DFT results

crystal & space group & case & functional & result & measured \\
\hline
magnesite (MgCO$_{3}$) & - & -4.5% uniaxial strain along [1-100] & HSE06+BSE & E$_{B}$ of the lowest-lying direct exciton 3.315 eV; lowest optically allowed excitonic transition energy 5.625 eV; 589 nm refractive index with excitonic contributions included 1.713 & unstrained MgCO3 (magnesite, R-3c): refractive index 1.65 (at 589 nm, mean of the principal indices) \\
RhSn$_{2}$ & Cmce, no. 64 & - & r2SCAN & product of resistivity and electron mean free path along the least favourable axis 72.2 ×10⁻¹⁶ Ω m² & - \\